C$_{26}$H$_{22}$Ag$_2$F$_{14}$O$_4$S$_2$ in P$\bar{1}$, no. 2 by r2SCAN+rVV10 → K$_0$ 14 GPa
zinc blende gallium nitride, substitutional C impurity at the N site by r2SCAN with HSE06 band edges (remark: further charges may be stable) → zero-phonon line for electron capture in charge state 0 1.80 eV, Franck-Condon shift d$_{FC}$ for capture of an electron by a center of charge 0 0.34 eV, average vibrational quantum for electron capture by a centre of charge 0 62 meV, lower bound on the electron–phonon coupling strength (Huang–Rhys S) for electron capture at defect charge 0 5.5, classical barrier for nonradiative electron capture in the 0 charge state 1.56 eV, emission peak energy for radiative electron capture in charge state 0 1.46 eV
ordered BaSe$_{0.5}$S$_{0.5}$ in R$\bar{3}$m, no. 166, S on the Se site, Δμ at the growth limit of lowest defect ΔH$_f$ by r2SCAN+rVV10 with HSE06 band edges (remark: Its formation energy is below zero at every Fermi level, so either the crystal takes up this defect in bulk, or a competing phase that would limit it isn't listed) → formation energy (E$_F$ = E$_g$/2) -0.16 eV
ZrO(SeO$_4$) in C2/c, no. 15 by r2SCAN shifted to the HSE06 gap → index of refraction for 589 nm light polarized perpendicular to the bc-plane 1.75, real part of the refractive index for E ∥ b at 589 nm 1.77, index of refraction for c-polarized light (589 nm) 2.01
LaAlO3 in R-3c, Ni migration by the interstitial mechanism, rhombohedral, charge +2 by HSE (remark: At the highest saddle the closed shell isn't the lowest electronic state; If the spin changes on the way, to 2 unpaired electrons, the barrier in r2SCAN could be as low as 2.36 eV; If the spin changes on the way, to 2 unpaired electrons, the barrier in HSE06 could be as low as 2.08 eV) → E$_{mig}$ along [1 2 $\bar{1}$] 2.97 eV
La2Ir4SnSi3 in P-4m2, 119Sn Mössbauer spectrum by r²SCAN → Sn isomer shift δ (vs. CaSnO$_3$ or SnO$_2$) 1.52 mm/s, Sn quadrupole splitting 0.97 mm/s, principal EFG component V$_{zz}$ at the Sn site -11.7 ×10²¹ V/m², η$_Q$(Sn) 0.00
Ge(TeO$_3$)$_2$ in P2$_1$/c, no. 14 by r²SCAN → avg. Bader charge (Ge) 2.57 e, avg. Bader charge (Te) 2.42 e, avg. Bader charge (O) -1.23 e
SrAsS3 in P21/c by r2SCAN+rVV10 → hole mass 10° off the ab-plane normal 1.2 m_0, hole effective mass m$_h$* at 10° from [100] 3.4 m_0, hole effective mass along [010] 5.9 m_0
Ca/AlSb(001) by r²SCAN → interface energy -2.48 J/m²
ZrOSe in P4/nmm, no. 129 by r²SCAN → shear modulus 79 GPa, modulus of elasticity in tension 202 GPa
Ru$_4$O$_3$F$_9$ in P1, no. 1 by r²SCAN → atomic volume 12.1 Å³ per atom
rhombohedral barium titanate, conduction electrons by HSE06 + spin-orbit coupling → Seebeck coefficient S at T = 600 K and doping concentration 1e+18 cm⁻³ -750 μV K⁻¹, Seebeck coefficient S at T = 600 K and doping concentration 1e+19 cm⁻³ -552 μV K⁻¹, Seebeck coefficient S at T = 600 K and doping concentration 1e+20 cm⁻³ -356 μV K⁻¹, Seebeck coefficient S at T = 600 K and doping concentration 1e+21 cm⁻³ -177 μV K⁻¹
NiMn$_{10}$N$_8$ in C2/m, no. 12 by r²SCAN → net magnetic moment μ 0.00 Bohr magnetons per atom
CuSi$_2$Sb$_3$ in Cc, no. 9 by HSE → calculated E$_g$^dir 0.47 eV, calculated band gap in the presence of spin-orbit coupling 0.00 eV
ordered In$_{0.5}$Al$_{0.5}$P$_{0.25}$Sb$_{0.75}$ in R3m, no. 160 by r²SCAN → density 4.729 g/cm³, ⟨d$_{NN}$⟩ 2.629 Å, cell parameter a 4.381 Å, c 86.17 Å, mean Al-site bond distance (CN = 4) 2.642 Å
Ca$_2$Zn$_3$Ga$_4$Ge in P$\bar{4}$m2, no. 115 by r²SCAN → ε$_2$^inter(0.5 eV) 45, ε$_2$^inter(0.75 eV) 31, ε$_2$^inter(1 eV) 22, ε$_2$^inter(1.25 eV) 19, ε$_2$^inter(1.5 eV) 21, ε$_2$^inter(2 eV) 29
ZnAuF$_5$ in P$\bar{1}$, no. 2 by r²SCAN → atomic volume 13.9 Å³ per atom
Mn$_2$Ni$_2$SiSb in I$\bar{4}$2d, no. 122 by r²SCAN → density 6.82 g/cm³, cohesive energy 4.15 eV atom⁻¹, DOS at E$_F$ 0.382 per eV per atom
HfMn$_3$B$_2$ in P6/mmm, no. 191 by r2SCAN + spin-orbit coupling → orbital magnetic moment of hafnium with spins along c -0.008 μ_B, orbital magnetic moment of hafnium with spins along the a axis -0.030 μ_B
W2IrPt in Pmm2 by r²SCAN → wavelength of the reflectance dip 650 nm, reflectance at the local minimum of the reflection spectrum 50 %
NaFeInF6 in P42nm by r2SCAN+U → paramagnetic Curie temperature θ$_p$ -1.3 K
Ag2CdSnSTe3 in Cm, -1% uniaxial strain along [010] by r2SCAN+rVV10 → strain energy 0.380 meV per atom, uniaxial stress (tension positive) -0.395 GPa
CuGa$_5$S$_8$ in P$\bar{4}$2m, no. 111, conduction electrons by HSE06 + spin-orbit coupling → Seebeck coefficient S at T = 900 K and doping concentration 1e+18 cm⁻³ -491 μV K⁻¹, Seebeck coefficient S at T = 900 K and doping concentration 1e+19 cm⁻³ -301 μV K⁻¹, Seebeck coefficient S at T = 900 K and doping concentration 1e+20 cm⁻³ -160 μV K⁻¹
Fe$_2$RuGa in F$\bar{4}$3m, no. 216 by r²SCAN (remark: metallic, and in good metals electrons carry most of the heat) → bulk-to-shear modulus ratio 3.98, longitudinal elastic wave velocity (v$_l$) 5.35 km/s, transverse elastic wave velocity v$_t$ 2.32 km/s, Debye-averaged speed of sound 2.62 km/s, Debye characteristic temperature 334 K, κ$_L$,min 1.0 W/m·K
LaMn$_6$Al$_6$ in Imm2, no. 44 by r²SCAN → first-neighbor distance r(Mn–Mn) 2.55 Å, nearest-neighbour Mn–Al distance 2.61 Å, first-neighbor distance r(Al–Al) 2.67 Å, nearest-neighbour La–Al distance 3.11 Å
BeP$_2$ (beryllium diphosphide) in C2/c, no. 15, (110) surface, outermost layer 2 P, subsurface BeP by r²SCAN → Δz of surface P (positive away from the slab center) 0.15 Å
ordered Cd$_{0.6}$Zn$_{0.4}$S$_{0.4}$Se$_{0.6}$ in R3m, no. 160, (11$\bar{2}$0) surface, 8.2 Å thick by r²SCAN → calculated smallest direct gap 2.094 eV
InTeBr in P3m1, no. 156 by r2SCAN+rVV10 with independent particles and HSE06's gap, at 589 nm → double refraction at 589 nm (if that is longer than the direct-gap wavelength) 0.244, sub-direct-gap refractive index n(589 nm) 2.68
LiAlP$_4$O$_{12}$ in Pbcn, no. 60 by r²SCAN → K$_0$ 51 GPa
AgAlSiTe4 in I-4 by r2SCAN+rVV10 and r2SCAN → C$_{16}$ 0.3 GPa
La$_2$MgNi$_{16}$ in R3m, no. 160, (21$\bar{3}$1) surface by r²SCAN → γ$_{surf}$ 1.92 J/m²
Li3NbO4 in P2/c, electrons by r2SCAN + spin-orbit coupling → Seebeck coefficient S at T = 900 K and doping concentration 1e+18 cm⁻³ -809 μV K⁻¹, Seebeck coefficient S at T = 900 K and doping concentration 1e+19 cm⁻³ -611 μV K⁻¹, Seebeck coefficient S at T = 900 K and doping concentration 1e+20 cm⁻³ -413 μV K⁻¹, Seebeck coefficient S at T = 900 K and doping concentration 1e+21 cm⁻³ -221 μV K⁻¹